First-principles data

Compound; Symmetry; Theory; Bulk modulus [GPa]
Pd3W; P63/mmc; PET-OMat-S (machine-learned potential); 223
tetragonal V5Si3; -; r²SCAN; 208
SrPd2O4; I41/a; r²SCAN; 108
TaSc2LiO6; Pmn21; r²SCAN; 158